EuGa4 [I4/mmm] by r2SCAN → CIE L* 81, CIELAB a* (+ red, − green) 0.00, CIELAB b* -3, C*ab 3
CuNiPt4 [P4/mmm] by r2SCAN → Vzz(Ni) 3.43 ×10²¹ V/m², ηQ(Ni) 0.00, Ni quadrupolar coupling constant CQ (absolute value) 13.4 MHz, highest pure quadrupole resonance frequency of nickel 6.72 MHz, Vzz(Cu) -0.95 ×10²¹ V/m², ηQ(Cu) 0.00
HfNbCS [P3m1] by PBEsol → atomic volume 13.9 Å³/atom
N6Sc5Y [C2/m], absolute temperature 300 K by r2SCAN → a-axis lattice thermal conductivity of a single 100 nm grain 8.6 W m-1 K-1, κL along b in a single 100 nm grain 8.0 W m-1 K-1, lattice thermal conductivity κL of an individual 100 nm crystallite along the c axis 8.7 W m-1 K-1
Al10Mn2Sc [Cmcm] by r2SCAN → B0 93 GPa
Ag3K2P2Rb [R-3m] by r²SCAN+rVV10 → electron density-of-states effective mass 0.35 mₑ, effective DOS Nc (T = 300 K) 5.3e+18 cm^-3, energy separation between the two lowest conduction bands 0.80 eV, valence-band hole effective mass 0.71 mₑ, hole density-of-states effective mass 1.3 mₑ, valence-band effective DOS at 300 K 3.6e+19 cm^-3
AsGePt [Pbca] by r2SCAN → electron effective mass along the a axis 0.55 mₑ, me* along b 0.87 mₑ, electron effective mass me* along the c direction 1.2 mₑ
Mn5O12Sn [C2/m] by r²SCAN+U+rVV10 → Pugh's ductility index (B/G) 1.49, speed of longitudinal sound waves 5.46 km s⁻¹, transverse elastic wave velocity vt 3.25 km s⁻¹, Debye velocity 3.60 km s⁻¹, Debye temperature 484 K, minimum lattice thermal conductivity κ_min 1.4 W m-1 K-1